Computed values

crystal & method & valence offset (film less substrate) [eV] & conduction offset (film less substrate) [eV] \\
\hline
I-42d SiO2(001) on Fm-3m Tl2PtCl6(100) & r2SCAN+rVV10 with HSE06 band edges & -2.32 & 2.95 \\
trigonal MgBr$_{2}$(0001)/trigonal CaZn$_{2}$P$_{2}$(0001) junction & r2SCAN+rVV10 with HSE06 band edges & -4.03 & -0.07 \\